Calculated properties

Within r2SCAN+rVV10, melt-quenched amorphous N39H31Si30 (mass density 2.412 g cm⁻³) (remark: a learned potential made the glass) is found to have a Young's modulus of 122.692 GPa, a mean bond length of 1.753 Å, a formation energy of -0.717 eV/atom and a pressure of 2.060 GPa.
melt-quenched amorphous Si89C11 (mass density 2.490 g cm⁻³) was studied in r2SCAN+rVV10 (remark: a learned potential made the glass), where its Young's modulus equals 133.686 GPa, its mean bond length equals 2.259 Å, its formation energy equals 0.267 eV/atom and its pressure equals 0.590 GPa.
melt-quenched amorphous B58N35C7 (mass density 3.240 g cm⁻³) was studied in r2SCAN+rVV10 (remark: a learned potential made the glass), where its Young's modulus equals 620.805 GPa, its mean coordination equals 4.164, its mean bond length equals 1.582 Å, its formation energy equals -0.475 eV/atom and its pressure equals 26.075 GPa.
Within r2SCAN+rVV10, melt-quenched amorphous H37B36Si27 (mass density 2.069 g cm⁻³) (remark: a learned potential made the glass) is found to have a Young's modulus of 105.305 GPa, a mean coordination of 5.177, a mean bond length of 1.963 Å, a formation energy of 0.134 eV/atom and a pressure of 6.806 GPa.
Within r2SCAN+rVV10, melt-quenched amorphous Si33B26H22N19 (mass density 2.500 g cm⁻³) (remark: a learned potential made the glass) is found to have a Young's modulus of 174 GPa, a mean coordination of 4.22, a mean bond length of 1.882 Å, a formation energy of -0.194 eV/atom and a pressure of 5.9 GPa.
Within r2SCAN+rVV10, melt-quenched amorphous Si66N20H14 (mass density 2.401 g cm⁻³) (remark: a learned potential made the glass) is found to have a Young's modulus of 123.267 GPa, a mean bond length of 2.122 Å, a formation energy of -0.183 eV/atom and a pressure of 0.808 GPa.
melt-quenched amorphous Si68H14O10N8 (mass density 2.371 g cm⁻³) was studied in r2SCAN+rVV10 (remark: a learned potential made the glass), where its Young's modulus equals 101.501 GPa, its mean bond length equals 2.156 Å, its formation energy equals -0.349 eV/atom and its pressure equals 2.715 GPa.
melt-quenched amorphous B80Si20 (mass density 2.431 g cm⁻³) was studied in r2SCAN+rVV10 (remark: a learned potential made the glass), where its Young's modulus equals 261.162 GPa, its mean coordination equals 5.483, its mean bond length equals 1.882 Å, its formation energy equals 0.271 eV/atom and its pressure equals -2.116 GPa.
Within r2SCAN+rVV10, melt-quenched amorphous Si53B47 (mass density 2.292 g cm⁻³) (remark: a learned potential made the glass) is found to have a Young's modulus of 150.492 GPa, a mean coordination of 4.767, a mean bond length of 2.061 Å, a formation energy of 0.293 eV/atom and a pressure of -3.654 GPa.